{"compound": "Mg2In2S5", "space_group": "P-3m1", "method": "r²SCAN+rVV10", "electron effective mass m* [mₑ]": 0.24}
{"compound": "YRhH6", "space_group": "R-3m", "method": "DFT (r2SCAN)", "electron effective mass m* [mₑ]": 0.55}
{"compound": "Cs4PbGe3Cl12", "space_group": "Im-3m", "method": "r²SCAN+rVV10", "electron effective mass m* [mₑ]": 0.32}
{"compound": "C12H10CdCl2N6S2", "space_group": "P2/c", "method": "r²SCAN+rVV10", "electron effective mass m* [mₑ]": 2.90}
{"compound": "ordered WSe0.25Te1.75", "space_group": "Pm", "system": "+0.8% uniaxial deformation along [100]", "method": "rev-vdW-DF2", "electron effective mass m* [mₑ]": 0.50}
{"compound": "Rb3CrNp2S6", "space_group": "C2/m", "method": "r²SCAN+rVV10", "electron effective mass m* [mₑ]": 4.30}
{"compound": "La2SnO2S3", "space_group": "Pnma", "method": "DFT (r2SCAN)", "electron effective mass m* [mₑ]": 0.65}
{"compound": "CsCmSe2", "space_group": "R-3m", "method": "r²SCAN+rVV10", "electron effective mass m* [mₑ]": 0.53}